{"formula": "Ag3Zn2F7", "sg": "I4/mmm", "xc": "HSE06+BSE", "binding energy of the lowest Q = 0 exciton [eV]": 0.946, "refractive index at 589 nm including excitonic effects": 1.692}
{"formula": "V3Mo2Al", "sg": "P4/mmm", "xc": "DFT (r2SCAN)", "product of resistivity and electron mean free path along the least favourable axis [×10⁻¹⁶ Ω m²]": 31.0}
{"formula": "nickel(II) niobate", "sg": "P-1", "xc": "r2SCAN+U", "Curie-Weiss temperature θCW [K]": 10}
{"formula": "orthorhombic NaMgF3(001) on a monoclinic Ba2TiO4(10-1) substrate", "xc": "r2SCAN+rVV10", "W_sep [J/m2]": 0.97, "closest atomic contact across the interface [Å]": 1.95, "interface dipole Δ [eV]": 0.65}
{"formula": "YNiSi2(001) surface", "sg": "Cmcm", "case": "YNiSi2-terminated, with YNiSi2 beneath", "xc": "DFT (r2SCAN)", "workfunction [eV]": 4.12}
{"formula": "hexagonal YB2(11-20) on a hexagonal Mg(0001) substrate, coincidence cell 2", "xc": "r2SCAN+rVV10", "W_sep [J/m2]": 1.68, "closest atomic contact across the interface [Å]": 2.37, "ΔΦ (YB2 relative to Mg) [eV]": -0.800}
{"formula": "Ag3F", "sg": "P2_1/m", "xc": "DFT (r2SCAN)", "ε2 at 3 eV excluding the intraband (Drude) term": 4.7, "ε2 at 5 eV excluding the intraband (Drude) term": 3.7}
{"formula": "C8H16Au2N8Zn", "sg": "C2/m", "case": "electrons as charge carriers", "xc": "r2SCAN + SOC", "maximum power factor divided by relaxation time at 300 K [×10¹⁰ W/(m K² s)]": 18, "maximum power factor divided by relaxation time at 600 K [×10¹⁰ W/(m K² s)]": 33, "maximum power factor divided by relaxation time at 900 K [×10¹⁰ W/(m K² s)]": 41}
{"formula": "GaRhF6", "sg": "C2/m", "xc": "r2SCAN+rVV10", "conduction-band mass along the layers [m_e]": 2.4, "n-type DOS effective mass [m_e]": 6.5, "effective density of states in the conduction band at 300 K [cm⁻³]": 4.2e+20, "energy offset of the second conduction band from the first [eV]": 0.17, "hole effective mass [m_e]": 7.4, "in-plane mh* [m_e]": 5.1}
{"formula": "I4/mmm KrF2(112) on I-42d CuGaSe2(101)", "xc": "r2SCAN+rVV10", "W_sep [J/m2]": 1.72, "closest atomic contact across the interface [Å]": 1.76, "interface dipole Δ [eV]": 2.55}
{"formula": "InGaS3", "sg": "C2/m", "xc": "r2SCAN+rVV10", "electron effective mass m* [m_e]": 0.25}
{"formula": "Co2PtNi3(0001) surface", "sg": "R-3m", "case": "18.5 Å thick", "xc": "hybrid DFT (HSE06)", "electronic density of states near the Fermi level (within about 0.2 eV) [states/eV per atom]": 0.264}
{"formula": "AgRhTe4", "sg": "P2/m", "xc": "hybrid DFT (HSE06)", "computed band gap [eV]": 0.00}
{"formula": "cubic HoTl(110) on a cubic Gd2Ti2O7(110) substrate", "xc": "r2SCAN+rVV10", "closest atomic contact across the interface [Å]": 2.13, "interface dipole Δ [eV]": 1.01}
{"formula": "CaZnVF6", "sg": "P-31c", "xc": "r2SCAN+U", "VB1–VB2 splitting in the spin channel of the VBM [eV]": 0.00}
{"formula": "cubic double perovskite Ba2BiSbO6", "xc": "hybrid DFT (HSE06)", "ε∞": 4.62, "n": 2.15, "birefringence Δn": 0.000, "reflectivity below the band gap": 0.133, "electronic polarizability [Å³ per formula unit]": 20.6}
{"formula": "NbNiSb", "sg": "Pnma", "xc": "DFT (r2SCAN)", "Nb 4d PDOS at EF (states/eV/Nb atom)": 0.22, "Ni 3d PDOS at EF (states/eV/Ni atom)": 0.081, "Sb 5s PDOS at EF (states/eV/Sb atom)": 0.004, "Sb 5p PDOS at EF (states/eV/Sb atom)": 0.025}
{"formula": "Rb3Dy3HfS8", "sg": "R-3m", "xc": "r2SCAN+rVV10", "n-type DOS effective mass [m_e]": 0.64, "effective density of states in the conduction band at 300 K [cm⁻³]": 1.3e+19, "energy offset of the second conduction band from the first [eV]": 0.25, "hole effective mass [m_e]": 0.86, "density-of-states mass md* for holes [m_e]": 2.0, "hole effective density of states (Nv) at 300 K [cm⁻³]": 7.2e+19}
{"formula": "Sc3Ag2Zn4", "sg": "C2/m", "xc": "DFT (r2SCAN)", "R at λ = 450 nm [%]": 48, "R at λ = 550 nm [%]": 49, "R at λ = 633 nm [%]": 58, "R at λ = 650 nm [%]": 60}
{"formula": "SrMg2Si", "sg": "P4/nmm", "xc": "DFT (r2SCAN)", "unscreened Drude plasma frequency ħω_p [eV]": 2.97, "minimum unscreened plasma energy over polarizations [eV]": 0.83, "energy of the lowest-lying plasmon [eV]": 11.84, "interband transition threshold [eV]": 0.35, "solar-weighted absorptance of an optically thick sample [%]": 49, "visible light transmittance of a 10 nm film [%]": 16}
{"formula": "PrCd", "sg": "Pm-3m", "xc": "DFT (r2SCAN)", "lightness (L*)": 78, "CIE 1976 a* coordinate": 0.00, "CIE 1976 b* coordinate": 5, "colour coordinate C* (CIELAB)": 5}
{"formula": "Pb2Bi2Te4S", "sg": "P-3m1", "xc": "r2SCAN+rVV10", "energy separation ΔE to the next valence band [eV]": 0.37}
{"formula": "ScInO3", "sg": "R-3", "case": "nitrogen on the oxygen site (N(O))", "xc": "r2SCAN with HSE06 band edges", "remark": "further charges may be stable", "no-phonon line energy for electron trapping by the defect in charge state 0 [eV]": 2.55, "relaxation energy E_rel (electron capture, initial charge 0) [eV]": 0.90, "average vibrational quantum for electron capture by a centre of charge 0 [meV]": 55, "Huang–Rhys factor (lower bound) for electron capture in the 0 charge state": 16.3, "luminescence band maximum for radiative capture of an electron by the defect with charge 0 [eV]": 1.65}
{"formula": "Ba2CdNpO6", "sg": "P2_1/c", "xc": "r2SCAN+U", "largest sphere-integrated spin magnetisation [Bohr magnetons]": 1.06, "E(best non-AM order) − E(best AM order) [meV per magnetic atom]": -0.2}